{"formula": "orthorhombic Ca3Ge6NiPd2Pt3", "sg": "F222, #22", "xc": "MACE-MPA-0 (machine-learned potential)", "cell volume [Å³]": 1125, "number of atoms in the cell": 60}
{"formula": "TiCd", "sg": "P4/nmm", "xc": "PBE", "cell volume [Å³]": 76.72, "number of formula units Z": 2, "volume per atom [Å³]": 19.18}
{"formula": "monoclinic CaHfSb2", "sg": "Cm, #8", "xc": "r2SCAN", "cell volume (Z = 2) [Å³]": 227.3}
{"formula": "orthorhombic Ag3CsSe5Tb2", "sg": "Cmcm, #63", "xc": "r2SCAN+rVV10", "cell volume (Z = 4) [Å³]": 1144}
{"formula": "rock-salt sodium iodide", "xc": "AM05", "cell volume [Å³]": 276.2, "number of atoms in the cell": 8}
{"formula": "tetragonal Ag4AuCuNb2Te8", "sg": "I-4m2, #119", "xc": "HSE06", "cell volume [Å³]": 1034, "number of atoms in the cell": 32}
{"formula": "monoclinic Ag2CsK3Sb2", "sg": "Pm, #6", "xc": "Hartree-Fock", "cell volume [Å³]": 343.8, "number of formula units Z": 1, "volume per atom [Å³]": 42.97}
{"formula": "monoclinic Ca2Ir2PdSi", "sg": "C2/m, #12", "xc": "r2SCAN", "cell volume [Å³]": 209.5, "number of atoms in the cell": 12}
{"formula": "hexagonal Ca2Li3N3Ni3", "sg": "P-62m, #189", "xc": "r2SCAN", "cell volume (Z = 1) [Å³]": 160.2}
{"formula": "andalusite (Al2O5Si)", "xc": "rigid-ion Morse (force field)", "cell volume [Å³]": 336.9, "number of formula units Z": 4, "volume per atom [Å³]": 10.53}
{"formula": "monoclinic As5Ga3In2", "sg": "Cm, #8", "xc": "PBEsol", "cell volume [Å³]": 496.0, "number of formula units Z": 2}
{"formula": "tetragonal Ge2NbNi", "sg": "P4/nmm, #129", "xc": "r2SCAN", "cell volume (Z = 2) [Å³]": 118.6, "volume per atom [Å³]": 14.83}